First-principles data

compound; symmetry; theory; result
Pt₂Sc₂Ba; I4/mmm; DFT-r2SCAN; "interband ε2 at 3 eV 6.5; interband ε2 at 5 eV 8.7"
Sr2Ni3CuAs4; P-4m2; DFT-r2SCAN; "interband ε2 at 3 eV 8.1; interband ε2 at 5 eV 8.0"
NbYB₄; P6/mmm; DFT-r2SCAN; "interband ε2 at 0.5 eV 22; interband ε2 at 0.75 eV 29; interband ε2 at 1 eV 32; interband ε2 at 1.25 eV 27; interband ε2 at 1.5 eV 25; interband ε2 at 2 eV 22"
Ga₃Ag₂Sc₃; Cmcm; DFT-r2SCAN; "interband ε2 at 0.5 eV 85; interband ε2 at 0.75 eV 50; interband ε2 at 1 eV 29; interband ε2 at 1.25 eV 25; interband ε2 at 1.5 eV 21; interband ε2 at 2 eV 14"
Sc4Cu3Au; Pmmm; DFT-r2SCAN; "interband ε2 at 0.5 eV 72; interband ε2 at 0.75 eV 31; interband ε2 at 1 eV 13; interband ε2 at 1.25 eV 8.1; interband ε2 at 1.5 eV 7.3; interband ε2 at 2 eV 6.4"
InAu₁₂Mg₃; P4/mmm; DFT-r2SCAN; "interband ε2 at 3 eV 8.1; interband ε2 at 5 eV 4.5"
ZnCuCaSi₂; I-4m2; DFT-r2SCAN; "interband ε2 at 3 eV 19; interband ε2 at 5 eV 7.4"
Ta5Ga3; I4/mcm; DFT-r2SCAN; "interband ε2 at 3 eV 18; interband ε2 at 5 eV 9.9"
CrMo₂Ta; F-43m; DFT-r2SCAN; "interband ε2 at 0.5 eV 63; interband ε2 at 0.75 eV 40; interband ε2 at 1 eV 42; interband ε2 at 1.25 eV 44; interband ε2 at 1.5 eV 33; interband ε2 at 2 eV 29"
Zn₂AgMg₅; I4/mcm; DFT-r2SCAN; "interband ε2 at 0.5 eV 200; interband ε2 at 0.75 eV 118; interband ε2 at 1 eV 94; interband ε2 at 1.25 eV 51; interband ε2 at 1.5 eV 26; interband ε2 at 2 eV 13"
Ba2MgFeO6; Fm-3m; r²SCAN+U; "interband ε2 at 0.5 eV 7.1; interband ε2 at 0.75 eV 3.0; interband ε2 at 1 eV 0.88; interband ε2 at 1.25 eV 1.4; interband ε2 at 1.5 eV 0.20; interband ε2 at 2 eV 3.6"
Ti₃Zr₂ScN₆; C2/m; DFT-r2SCAN; "interband ε2 at 0.5 eV 84; interband ε2 at 0.75 eV 23; interband ε2 at 1 eV 9.4; interband ε2 at 1.25 eV 5.3; interband ε2 at 1.5 eV 3.7; interband ε2 at 2 eV 2.3"
PdMg₄; I4₁/a; DFT-r2SCAN; "interband ε2 at 3 eV 3.1; interband ε2 at 5 eV 1.7"
Ni₂NbTeSe₂; P2₁/m; r²SCAN+rVV10; "interband ε2 at 0.5 eV 24; interband ε2 at 0.75 eV 13; interband ε2 at 1 eV 10; interband ε2 at 1.25 eV 11; interband ε2 at 1.5 eV 13; interband ε2 at 2 eV 12"
ZnIr₂Zr₂; Immm; DFT-r2SCAN; "interband ε2 at 3 eV 15; interband ε2 at 5 eV 12"
AuPd₆La; P4/mmm; DFT-r2SCAN; "interband ε2 at 3 eV 16; interband ε2 at 5 eV 8.7"